Task: estimate the r2SCAN+rVV10 shifted to the HSE06 gap result for Th(HPO3)2 (space group P-3m1).
Answer: refractive index at 589 nm (across c) 1.69 and refractive index at 589 nm (along c) 1.63

Task: estimate the r2SCAN shifted to the HSE06 gap result for Rb2CeAs2O6 (space group P-3m1).
Answer: refractive index at 589 nm (across c) 2.02 and refractive index at 589 nm (along c) 1.81